First-principles data

formula, symmetry, case, method, theoretical energy gap [eV]
Na2MgBr2Cl2, I4/mmm, -, DFT-HSE06, 5.0
InGaSe2, P6_3mc, -, HSE06+D3, 1.3
Sc2Nb2AlC3, P6_3/mmc, -, DFT-PBEsol, 0.0
Rb2K2OBr2(100), I4/mmm, film 10.3 angstroms in thickness, HISS, 2.6